formula  space group  functional  result
Ti3Nb2Ga2  R-3m  r²SCAN  unscreened intraband plasma energy 2.86 eV; smallest principal value of unscreened ħω_p 2.65 eV; energy of the lowest plasmon mode 17.85 eV; total solar absorptance of an opaque surface 42 %; daylight transmittance of a 10 nm film 18 %; bandwidth of hyperbolic dispersion 0.00 eV
CeRuAsO  P4/nmm  r²SCAN  unscreened intraband plasma energy 1.83 eV; smallest principal value of unscreened ħω_p 0.56 eV; total solar absorptance of an opaque surface 59 %; daylight transmittance of a 10 nm film 36 %; interband ε_2 averaged over 800–2500 nm 15
NiAuAl₂  #123  r²SCAN  unscreened intraband plasma energy 7.09 eV; smallest principal value of unscreened ħω_p 6.90 eV; energy of the lowest plasmon mode 17.30 eV; localized surface plasmon resonance quality factor −ε_1/ε_2 at 633 nm 0.39; total solar absorptance of an opaque surface 33 %; daylight transmittance of a 10 nm film 20 %
ZrCuAl₂  #123  r²SCAN  unscreened intraband plasma energy 4.87 eV; smallest principal value of unscreened ħω_p 4.60 eV; energy of the lowest plasmon mode 16.25 eV; total solar absorptance of an opaque surface 47 %; daylight transmittance of a 10 nm film 31 %; bandwidth of hyperbolic dispersion 0.00 eV
Ti₂PdAl₈  #123  r²SCAN  unscreened intraband plasma energy 3.87 eV; smallest principal value of unscreened ħω_p 2.74 eV; energy of the lowest plasmon mode 16.60 eV; total solar absorptance of an opaque surface 43 %; daylight transmittance of a 10 nm film 22 %; bandwidth of hyperbolic dispersion 0.00 eV
Sc₂MgPt  #123  r²SCAN  unscreened intraband plasma energy 4.31 eV; smallest principal value of unscreened ħω_p 3.35 eV; energy of the lowest plasmon mode 11.97 eV; localized surface plasmon resonance quality factor −ε_1/ε_2 at 633 nm 0.38; total solar absorptance of an opaque surface 41 %; daylight transmittance of a 10 nm film 37 %
Fe2Si  Cmcm  r²SCAN  unscreened intraband plasma energy 5.55 eV; smallest principal value of unscreened ħω_p 5.30 eV; energy of the lowest plasmon mode 20.71 eV; localized surface plasmon resonance quality factor −ε_1/ε_2 at 633 nm 0.07; total solar absorptance of an opaque surface 40 %; daylight transmittance of a 10 nm film 28 %
YCu₅Au₇  #44  r²SCAN  unscreened intraband plasma energy 4.99 eV; smallest principal value of unscreened ħω_p 4.41 eV; localized surface plasmon resonance quality factor −ε_1/ε_2 at 633 nm 1.0; total solar absorptance of an opaque surface 28 %; daylight transmittance of a 10 nm film 35 %; bandwidth of hyperbolic dispersion 0.00 eV
Rh₂FeAl  #123  r²SCAN  unscreened intraband plasma energy 2.60 eV; smallest principal value of unscreened ħω_p 1.85 eV; energy of the lowest plasmon mode 19.46 eV; total solar absorptance of an opaque surface 44 %; daylight transmittance of a 10 nm film 15 %; bandwidth of hyperbolic dispersion 0.00 eV
NiPdGa₂  #4  r²SCAN  unscreened intraband plasma energy 3.85 eV; smallest principal value of unscreened ħω_p 3.67 eV; energy of the lowest plasmon mode 17.29 eV; localized surface plasmon resonance quality factor −ε_1/ε_2 at 633 nm 0.01; total solar absorptance of an opaque surface 43 %; daylight transmittance of a 10 nm film 20 %
HfTiPt₆  #123  r²SCAN  unscreened intraband plasma energy 1.92 eV; smallest principal value of unscreened ħω_p 1.87 eV; total solar absorptance of an opaque surface 42 %; daylight transmittance of a 10 nm film 9 %; bandwidth of hyperbolic dispersion 0.00 eV; interband ε_2 averaged over 800–2500 nm 24
SrY₄Al₅  #123  r²SCAN  unscreened intraband plasma energy 3.38 eV; smallest principal value of unscreened ħω_p 2.34 eV; energy of the lowest plasmon mode 12.92 eV; localized surface plasmon resonance quality factor −ε_1/ε_2 at 633 nm 0.11; total solar absorptance of an opaque surface 42 %; daylight transmittance of a 10 nm film 18 %
HfTi₂C  #65  r²SCAN  unscreened intraband plasma energy 3.82 eV; smallest principal value of unscreened ħω_p 3.10 eV; energy of the lowest plasmon mode 17.51 eV; localized surface plasmon resonance quality factor −ε_1/ε_2 at 633 nm 0.13; total solar absorptance of an opaque surface 47 %; daylight transmittance of a 10 nm film 30 %
Ca8Au2Al  C2/m  r²SCAN  unscreened intraband plasma energy 2.31 eV; smallest principal value of unscreened ħω_p 2.16 eV; energy of the lowest plasmon mode 10.24 eV; localized surface plasmon resonance quality factor −ε_1/ε_2 at 633 nm 0.85; total solar absorptance of an opaque surface 34 %; daylight transmittance of a 10 nm film 43 %
Mg₂Zn₅  #72  r²SCAN  unscreened intraband plasma energy 6.67 eV; smallest principal value of unscreened ħω_p 6.47 eV; energy of the lowest plasmon mode 11.85 eV; localized surface plasmon resonance quality factor −ε_1/ε_2 at 633 nm 0.80; total solar absorptance of an opaque surface 20 %; daylight transmittance of a 10 nm film 11 %
Ni₄Zn₃Ga  #51  r²SCAN  unscreened intraband plasma energy 5.72 eV; smallest principal value of unscreened ħω_p 4.75 eV; energy of the lowest plasmon mode 14.18 eV; localized surface plasmon resonance quality factor −ε_1/ε_2 at 633 nm 0.50; total solar absorptance of an opaque surface 37 %; daylight transmittance of a 10 nm film 36 %